With r2SCAN, we obtain for WSrBa2O6 (P21/c, no. 14) an elastic stiffness C44 of 27.0 GPa, an elastic stiffness C55 of 36.5 GPa, an elastic stiffness C66 of 45.4 GPa, an elastic stiffness C15 of -9.3 GPa, an elastic stiffness C25 of 11.5 GPa and an elastic stiffness C35 of -2.6 GPa.